First-principles data

When orthorhombic V5Ru (space group Cmmm, #65) is calculated with GGA-PBEsol (remark: without LO-TO splitting), the highest-frequency Γ mode without LO–TO splitting is 308 1/cm.
We ran r²SCAN on the tetragonal Cr2SbO6(110) surface (space group P42/mnm, #136) and found that its specific surface energy is 1.20 J/m^2.
When Ta4NiRh (space group I422) is calculated with r²SCAN, the DOS at the Fermi level (SOC included) is 0.74 per eV per atom and the E_coh with spin-orbit coupling is 6.95 eV/atom.
We ran BEEF-vdW, with its ensemble's spread on Heusler Pd2HfAl and found that its ΔEf is -0.77 eV/atom.